{"compound": "La5Pt2Au2", "space_group": "Cmce", "method": "DFT-r2SCAN", "convex hull distance ΔE_hull [meV/atom]": 42, "cohesive energy per atom [eV atom⁻¹]": 5.16, "density of states at the Fermi level [per eV per atom]": 0.95, "Sommerfeld parameter γ from the bare DOS at EF [mJ/(mol K²)]": 20.25, "calculated density [g/cc]": 9.79, "DFT+SOC formation energy [eV atom⁻¹]": -0.952}
{"compound": "AgAlSe2 (silver aluminum selenide)", "space_group": "P4_2/m", "method": "r2SCAN+rVV10", "vib. entropy (50 K) [J/(mol K)]": 36.8, "vib. entropy (100 K) [J/(mol K)]": 72.8, "vib. entropy (200 K) [J/(mol K)]": 125.2, "vib. entropy (298 K) [J/(mol K)]": 160.4, "vib. entropy (600 K) [J/(mol K)]": 227.2, "vib. entropy (1000 K) [J/(mol K)]": 277.6}